We ran PET-MAD, by classical dynamics at 300 K on K2NiF6 in Fm-3m (temperature: 1600) and found that its linear thermal expansion coefficient at room temperature from molecular dynamics with a universal interatomic potential is 55.2 ×10⁻⁶ K⁻¹. We ran PET-MAD, by classical dynamics at 300 K on the yttrium ruthenium boride YRu2B2 in Fddd (temperature: 1200) and found that its linear thermal expansion coefficient at room temperature from molecular dynamics with a universal interatomic potential is 7.5 ×10⁻⁶ K⁻¹. We ran PET-MAD, by classical dynamics at 300 K on the thallium barium lead fluoride Tl2Ba2Pb3F12 in C2/m (temperature: 1600) and found that its linear thermal expansion coefficient at room temperature from molecular dynamics with a universal interatomic potential is 29.9 ×10⁻⁶ K⁻¹. We ran PET-MAD, by classical dynamics at 300 K on Ba2LuTaO6 in Fm-3m (temperature: 3200) and found that its linear thermal expansion coefficient at room temperature from molecular dynamics with a universal interatomic potential is 9.2 ×10⁻⁶ K⁻¹.